| Formula | Space group | Theory | Superconducting temperature at other mu star without 4f moments (0.10) [K] | Superconducting temperature at other mu star without 4f moments (0.16) [K] |
|---|---|---|---|---|
| DyZn12 | I4/mmm | DFT-r2SCAN | 0.00 | 0.00 |
| NdPtAl | Pnma | DFT-r2SCAN | 2.2 | 0.91 |
| ErSi | Cmcm | DFT-r2SCAN | 0.00 | 0.00 |
| PrAu3Al7 | R-3c | DFT-r2SCAN | 0.00 | 0.00 |